First-principles data

Task: estimate the EAM (force field) result for CoNi in Pm-3m.
Answer: unit cell volume 24.96 Å³, number of formula units Z 1 and volume per atom 12.48 Å³

Q: What does PET-MAD-S 1.6 (machine-learned potential) give for trigonal SnGeSi₆ in P3m1?
A: The unit cell volume is 177.0 Å³ and the number of formula units Z is 1.

Task: estimate the MACE-MPA-0 (machine-learned potential) result for TaPt5 in P2/m.
Answer: unit cell volume 95.02 Å³, number of formula units Z 1 and volume per atom 15.84 Å³

Task: estimate the r2SCAN meta-GGA result for orthorhombic TlAuS₂ in Pnnm.
Answer: unit cell volume 212.3 Å³, number of formula units Z 2 and volume per atom 26.54 Å³

Task: estimate the r2SCAN meta-GGA result for RbNiCl3 in P63/mmc.
Answer: unit cell volume 249.1 Å³ and number of formula units Z 2

Q: What does r²SCAN+rVV10 give for A15 Nb₃Ir?
A: The unit cell volume is 135.4 Å³ and the number of atoms in the cell is 8.

Q: What does PBE+U give for orthorhombic Cd₂AsVO₆ in Cmc2₁?
A: The unit cell volume (40 atoms) is 537.6 Å³.

Task: estimate the r2SCAN meta-GGA result for hexagonal Ni₃In₂Bi in P6/mmm.
Answer: unit cell volume (6 atoms) 105.8 Å³ and volume per atom 17.63 Å³

Q: What does HSE06 hybrid DFT give for Ag7Sn in Fmmm?
A: The unit cell volume (32 atoms) is 587.2 Å³.

Task: estimate the PET-OMat-S+D3(BJ) (machine-learned potential) result for Ga4TeSe2S in R3m.
Answer: unit cell volume (hexagonal axes) 598.2 Å³ and number of formula units Z 3

Q: What does r2SCAN meta-GGA give for tetragonal Mg₆LaSc in P4/mmm?
A: The unit cell volume (8 atoms) is 195.5 Å³.

Task: estimate the HSE06 hybrid DFT result for HfZrW4Mo2C6 in Pm.
Answer: unit cell volume 162.8 Å³ and number of atoms in the cell 14

Task: estimate the GGA-PBEsol result for monoclinic CaZrTa₂O₈ in C2.
Answer: unit cell volume (Z = 2) 278.0 Å³

Task: estimate the r2SCAN meta-GGA result for monoclinic Ba₃Zn₂Ga₂ in C2/m.
Answer: unit cell volume (Z = 2) 453.5 Å³

Q: What does r²SCAN-L give for tetragonal Sc₂TeS in P4/mmm?
A: The unit cell volume is 87.22 Å³, the number of formula units Z is 1 and the volume per atom is 21.80 Å³.

Q: What does r2SCAN meta-GGA give for hexagonal IrCo₂ in P6̄m2 (remark: not the ground state; doubtful)?
A: The unit cell volume (Z = 2) is 73.67 Å³ and the volume per atom is 12.28 Å³.

Task: estimate the rVV10 result for monoclinic C₄H₆ in C2/m.
Answer: unit cell volume 176.6 Å³, number of atoms in the cell 20 and volume per atom 8.828 Å³

Task: estimate the GGA-PBE result for MgSiO3 in R3c.
Answer: unit cell volume (hexagonal axes) 258.9 Å³ and number of atoms in the cell 30

Q: What does EAM (force field) give for cubic NiCuAl₂ in Fm3̄m?
A: The unit cell volume is 218.5 Å³ and the number of formula units Z is 4.

Q: What does MACE-MPA-0 (machine-learned potential) give for Ta3Co2Mo4 in P-3m1?
A: The unit cell volume is 139.2 Å³, the number of formula units Z is 1 and the volume per atom is 15.47 Å³.

Task: estimate the r2SCAN meta-GGA result for hexagonal TaVSi₄ in P6₄22.
Answer: unit cell volume 244.1 Å³ and number of atoms in the cell 18

Task: estimate the GGA-PBEsol result for BN in F-43m.
Answer: unit cell volume (8 atoms) 46.96 Å³ and volume per atom 5.870 Å³

Task: estimate the r²SCAN+rVV10 result for tetragonal Hf₃Ru₂Pt in P4/mmm.
Answer: unit cell volume 102.8 Å³, number of formula units Z 1 and volume per atom 17.14 Å³

Task: estimate the DFT-LDA result for orthorhombic Li₂CdSiO₄ in Pmn2₁.
Answer: unit cell volume 167.2 Å³, number of formula units Z 2 and volume per atom 10.45 Å³